With HSEsol, we obtain for vysotskite (PdS) a cell volume V (Z = 8) of 267.5 Å³.